DFT results

Q: What does r²SCAN give for trigonal As2Fr3O8Y (P-3m1, no. 164)?
A: The volume per atom is 19.7 Å^3/atom.